Calculations on CaYPt₄ (F4̄3m) with DFT (r2SCAN) yield a σ_abs/V for a small spherical nanoparticle in water at λ = 400–700 nm of 14 μm²/μm³ and a σ_abs/V for a small spherical nanoparticle in water at λ = 700–1350 nm of 5.8 μm²/μm³.

Calculations on Pd₄PtCu₃ (Pmma) with DFT (r2SCAN) yield a σ_abs/V for a small spherical nanoparticle in water at λ = 400–700 nm of 17 μm²/μm³ and a σ_abs/V for a small spherical nanoparticle in water at λ = 700–1350 nm of 3.4 μm²/μm³.